Crystal  Space group  Case  Functional  Remark  Mean electron mass [m_e]  measured
AgCd2AlSe4  I-42m  -  r2SCAN+rVV10  -  0.14  -
NaInOSe  Pmc21  -  r2SCAN meta-GGA  -  0.27  -
cubic F<sub>6</sub>MgTi  Fm-3m  -  HLE17  doubtful  8.57  -
AgGaGeSeS3  P1  -  DFT-LDA  -  0.22  -
tetragonal NNaSr  I4mm  -  r2SCAN meta-GGA  -  0.18  -
TlSe-type KInS2  I4/mcm  -  AM05  -  0.29  -
monoclinic BaCrO<sub>4</sub>Sr  P2<sub>1</sub>/m  -  r2SCAN meta-GGA  -  1.33  -
C12H14O6  C2221  -  r2SCAN+rVV10  -  12.00  -
tetragonal AgInS<sub>4</sub>Zn<sub>2</sub>  I-42m  -  HSE06 with spin-orbit coupling where it matters, over all directions  -  0.20  -
TiH2Cl3  P63/mmc  -  r2SCAN+U+rVV10  -  12.00  -
triclinic MgS<sub>2</sub>Sc<sub>2</sub>SeTe  P1  -  GGA-PBEsol  -  1.33  -
monoclinic Al<sub>3</sub>B<sub>4</sub>NpO<sub>12</sub>  C2  -  r2SCAN meta-GGA  -  28.00  -
hexagonal CaF<sub>2</sub>  P-62m  -  r2SCAN meta-GGA  -  0.81  -
monoclinic Br<sub>6</sub>Cs<sub>2</sub>Cu<sub>2</sub>Ge  C2/m  -  r2SCAN+rVV10  -  0.24  -
orthorhombic Ag<sub>2</sub>CuF<sub>4</sub>  Cmce  -0.5% isotropic strain within the (001) plane  GGA-PBEsol  doubtful  8.87  -
Na3CuSnSe4  P21/c  -  r2SCAN+rVV10  -  0.27  -
monoclinic C<sub>8</sub>H<sub>18</sub>N<sub>4</sub>O<sub>5</sub>  C2  -  r2SCAN+rVV10  -  1.90  -
fcc Xe  Fm-3m  -  PBEsol+D3+SOC  -  0.39  -
orthorhombic Be<sub>2</sub>H<sub>2</sub>KP  Cmcm  -  r2SCAN meta-GGA  -  0.62  -
triclinic BiF<sub>9</sub>Xe  P-1  -  r2SCAN+rVV10  -  2.40  -
monoclinic GaO<sub>5</sub>SrTa  C2/c  -  HSE06 hybrid DFT  -  0.72  -
rhombohedral Br<sub>6</sub>In<sub>2</sub>KSm  R3  -  r2SCAN+rVV10  -  1.60  -
Li2ZrS3  C2/m  -  r2SCAN meta-GGA  -  0.62  -
monoclinic Na<sub>3</sub>O<sub>4</sub>Ta  C2/m  -  r2SCAN+D3(BJ)-ATM  doubtful  1.06  -
C16H8F6O6S2  P-1  at 1.5 GPa  r2SCAN+D3(BJ)  doubtful  2.18  -
anatase O<sub>2</sub>Ti  I4<sub>1</sub>/amd  -  r2SCAN meta-GGA  -  0.66  electron mass = 1 m_e (anatase, single crystal)
cubic Ni<sub>2</sub>O<sub>4</sub>Si  Fd-3m  under uniaxial strain of -1% in the [111] direction  GGA-PBEsol  -  1.05  -
monoclinic Ba<sub>2</sub>F<sub>8</sub>Si  C2/m  -  SCAN+rVV10  -  0.58  -
NaCaYCl6  P-31c  -  r2SCAN+rVV10  -  1.80  -
monoclinic ordered Al<sub>1.5</sub>Ga<sub>0.5</sub>S<sub>2</sub>Se  Cm  -  LAK  -  0.48  -
monoclinic HfPtS<sub>2</sub>Se<sub>2</sub>  C2/m  -  r2SCAN+rVV10  -  0.41  -
cubic NpS<sub>2</sub>  Fm-3m  -  r2SCAN meta-GGA  -  5.90  -